Ti2V2C3N [R-3m] by MACE-MPA-0 (machine-learned potential) => K_0 304 GPa
Pt6ZnAl [P4/mmm] by r2SCAN => cell volume per atom 15 Å^3/atom
Ba2Pd6BiAs [R-3m] by r2SCAN => DOS(E_F) (with SOC) 0.53 per eV per atom
Mo0.65Ru0.35S2 [R3m], random alloy by HSE06 => calculated E_g 0.6 eV
substitutional As on the Si site at the TiSi(101)/Si(001) interface, 1.69 x 10^14 cm^-2 by HSE06 (remark: a nearly equal site gives another shift; an idealized interface; the same calculation in r2SCAN failed its lab check) => substitutional impurity energy in the bulk of the silicon, referenced to the principal interfacial site 0.83 eV, site energy when replacing a host atom in the third silicon atomic layer, with the main interface site taken as zero 0.38 eV, ΔE (substituting for Si in Si atomic layer 2, relative to the main interface site) 0.00 eV, relative energy E_rel at the silicon site in the 1st atomic plane of TiSi (main interface site taken as zero) 0.09 eV, site energy when replacing silicon in the interior of TiSi, with the main interface site taken as zero 0.39 eV
Mg4Pd2Sn3 [C2/m] by r2SCAN => C11 87.3 GPa, C12 56.0 GPa, C13 49.6 GPa, C22 109 GPa, C23 58.1 GPa, C33 105 GPa
Cs3As2Cl9 [P-3m1], 300 K by r2SCAN+rVV10 => lattice contribution to the thermal conductivity parallel to a 0.53 W/m·K, b-axis lattice thermal conductivity 0.53 W/m·K, lattice thermal conductivity κ_l in the c direction 0.49 W/m·K
TlTmS2 [R-3m], holes by r2SCAN + SOC => Seebeck coefficient S at T = 300 K and doping concentration 1e+18 cm⁻³ 379 μV K⁻¹, Seebeck coefficient S at T = 300 K and doping concentration 1e+19 cm⁻³ 191 μV K⁻¹, Seebeck coefficient S at T = 300 K and doping concentration 1e+20 cm⁻³ 59 μV K⁻¹
Sr2IrAuAl4 [Amm2] by r2SCAN => Sr 4d contribution to N(E_F) in states per eV per Sr atom 0.48, Ir 5d contribution to N(E_F) in states per eV per Ir atom 0.38, Au 5d contribution to N(E_F) in states per eV per Au atom 0.066, Al 3p contribution to N(E_F) in states per eV per Al atom 0.42
C15 YPt2(111) deposited on trigonal HfS2(0001) by r2SCAN+rVV10 with HSE06 band edges (remark: this method failed a lab check: a barrier's change between two metals on one substrate) => Schottky barrier to the conduction band 0.25 eV, Schottky barrier to the valence band 1.59 eV
double-layer SrHI by r2SCAN+rVV10 (remark: this method failed a lab check: normal stiffness) => normal interface stiffness (K_nn) 23.6 GPa/nm
Rb3Sc2US6 [C2/m] by r2SCAN+rVV10 => J_s 0.11 T
TlUBr6 [Cc] by r2SCAN+rVV10 => electron effective mass m* 6.90 m₀
Ba3Te2O9 [P63/mmc] by r2SCAN => square root of the per-axis mean-square displacement (MSD) of Ba at 0 K 0.039 Å, square root of the per-axis mean-square displacement (MSD) of Te at 0 K 0.031 Å, square root of the per-axis mean-square displacement (MSD) of O at 0 K 0.060 Å
ZrTiO4 [Pmmm], [010] axis strained by +2.4%, remaining dimensions unchanged by r2SCAN (remark: doubtful) => electron effective mass m* 1.12 m₀
B2 YZn by LDA+SOC => electronic DOS in a window of about ±0.2 eV centered on the Fermi energy 1.186 states/eV per atom, Fermi-surface average of v_F 2.769 10⁵ m/s
HfTa2Zr3N6 [P-6m2] by PET-OMat-S (machine-learned potential) (remark: without LO-TO splitting) => ω_max(Γ) 649 cm-1
amorphous Si79Ta21 oxide by a learned potential => density 3.210 g/cc, atom density 63.97 atoms/nm³, average cation coordination number 4.226
Nb6CN2 [P-31m] by PBEsol => minimum optical phonon frequency ω_min at the Γ point (imaginary modes negative) 158.0 cm-1, basal-plane resistivity due to electron-phonon scattering at 300 K 26.09 μΩ·cm, 300 K lattice-scattering resistivity along c 21.53 μΩ·cm, λ_e-ph 0.316, 300 K electron mean free path 7.257 nm
LaAl(PO4)2 [P-3], at 300 K by r2SCAN => lattice contribution to the thermal conductivity parallel to a 3.5 W/m·K, b-axis lattice thermal conductivity 3.5 W/m·K, lattice thermal conductivity κ_l in the c direction 2.4 W/m·K
KBa2LaS4 [P2/m] by r2SCAN+rVV10 => E above hull 63 meV per atom, cohesive energy 5.00 eV/atom, density 4.00 g/cc
Th3Tl5 [Cmcm] by r2SCAN => intensity reflection coefficient at 450 nm 55 %, intensity reflection coefficient at 550 nm 59 %, intensity reflection coefficient at 633 nm 60 %, intensity reflection coefficient at 650 nm 59 %
Sc2Ni2Sn [P4/mbm] by r2SCAN => 3d orbital population per Sc atom (occupied states) 1.9, Sc 3d-band center vs. E_F (occupied states) -2.15 eV, 3d orbital population per Ni atom (occupied states) 8.9, Ni 3d-band center vs. E_F (occupied states) -1.92 eV, 5s orbital population per Sn atom (occupied states) 1.4, Sn 5s-band center vs. E_F (occupied states) -8.04 eV
HfCr3C2N2 [R-3m] by HSE06 (remark: not the ground state; doubtful) => cell volume per atom 10 Å^3/atom